PET-OMat-S (machine-learned potential) gives Cr₂WMoN₄ in #156 a lowest zone-center optical phonon frequency (negative if imaginary) of 60.90 cm^-1.